Calculated properties

Zr₃WMn₈ in P1 was studied in r2SCAN, where its unit cell volume (12 atoms) equals 188.5 Å³ and its volume per atom equals 15.71 Å³. Within PET-OMat-S (machine-learned potential), Ag₃TaSSe₃ in R3m is found to have a unit cell volume (hexagonal axes, 24 atoms) of 724.7 Å³. Within r2SCAN, CaZn₁₀Ga₂ in Fmmm is found to have a unit cell volume of 821.6 Å³, a number of formula units Z of 4 and a volume per atom of 15.80 Å³. Within r²SCAN+D3(BJ)-ATM, HgZnSeS in Cc is found to have a unit cell volume of 381.2 Å³ and a number of atoms in the cell of 16. Within PBEsol, wolframite-type ScNbO₄ is found to have a unit cell volume (12 atoms) of 138.4 Å³. SnSi₂O₆ in C2 was studied in PET-OMat-S (machine-learned potential), where its unit cell volume equals 268.0 Å³ and its number of formula units Z equals 2. Within r2SCAN, Mg2CdTeSe2 in Cmc21 is found to have a unit cell volume (24 atoms) of 701.5 Å³ and a volume per atom of 29.23 Å³. AgSbO2 in C2/c was studied in PBEsol, where its unit cell volume equals 267.9 Å³ and its number of formula units Z equals 4. Within PBE, CaBe₃O₄ in P6̄2c is found to have a unit cell volume of 159.8 Å³ and a number of atoms in the cell of 16. Ti₂FeOs in Fm3̄m was studied in r2SCAN, where its unit cell volume (16 atoms) equals 220.5 Å³ and its volume per atom equals 13.78 Å³. Within r2SCAN, VPt₅P in P4/mmm is found to have a unit cell volume (Z = 1) of 105.6 Å³ and a volume per atom of 15.09 Å³. Within r2SCAN, CaMg₂B₁₄C₆N₈ in P3̄ is found to have a unit cell volume (31 atoms) of 299.2 Å³. Within MS2, W2B3 in Imm2 is found to have a unit cell volume of 96.44 Å³, a number of formula units Z of 2 and a volume per atom of 9.644 Å³. Sc6Sb3AsSe2 in C2/m was studied in PET-OMat-S (machine-learned potential), where its unit cell volume equals 551.8 Å³ and its number of atoms in the cell equals 24. Pd₃In₂ in P3̄m1 was studied in MS0, where its unit cell volume (Z = 1) equals 92.72 Å³. Within PET-MAD-S 1.6 (machine-learned potential), Sn₂AgAu₃In₂Bi₂ in P3m1 is found to have a unit cell volume of 280.7 Å³ and a number of atoms in the cell of 10.